First-principles data

r2SCAN+U run on Ti5V(PO4)6 (space group P1) finished: unit cell volume (Z = 1) = 441.0 Å³, volume per atom = 12.25 Å³
PBEsol run on rhombohedral Bi1 Ca2 O6 Ta1 (space group #148) finished: unit cell volume (hexagonal axes, Z = 3) = 418.4 Å³, volume per atom = 13.95 Å³
Stillinger-Weber (force field) run on trigonal Cd2 Se1 Te3 Zn2 (space group #156) finished: unit cell volume = 235.5 Å³, number of formula units Z = 1
r2SCAN+rVV10 run on rhombohedral Mg3 Se1 Te2 (space group #166) finished: unit cell volume (hexagonal axes) = 432.7 Å³, number of atoms in the cell = 18
r2SCAN run on cubic As12 Ba1 Os4 (space group #204) finished: unit cell volume (Z = 2) = 638.5 Å³
HISS run on hexagonal Se2 Sn1 Ta1 (space group #194) finished: unit cell volume (Z = 2) = 184.9 Å³
r2SCAN run on TaRuPd2 (space group P4/mmm) finished: unit cell volume (4 atoms) = 59.56 Å³
r2SCAN run on PbZn3Se2Te2 (space group Amm2) finished: unit cell volume = 450.9 Å³, number of atoms in the cell = 16, volume per atom = 28.18 Å³
r2SCAN run on rhombohedral B12 C1 Si1 (space group #160) finished: unit cell volume (hexagonal axes, Z = 3) = 336.1 Å³
SG4 run on tetragonal Ni1 Ti4 Zn1 (space group #123) finished: unit cell volume = 89.67 Å³, number of formula units Z = 1
r2SCAN run on LuMoO3 (space group P-1) finished: unit cell volume (Z = 4) = 237.2 Å³
PBEsol run on rhombohedral AGS (space group #166) finished: unit cell volume (hexagonal axes, Z = 3) = 239.7 Å³